First-principles data

RaSrTh2O6 (space group Pmn21) | DFT (r2SCAN) | net moment per formula unit 0.00 μB
CuMgP (space group Pnma, orthorhombic) | DFT (r2SCAN) | net moment per formula unit 0.00 μB